Task: estimate the r2SCAN+rVV10 result for trigonal C$_{6}$H$_{18}$Cl$_{2}$N$_{18}$O$_{4}$Zn [P3].
Answer: volume of the unit cell 449.3 Å³ and number of formula units Z 1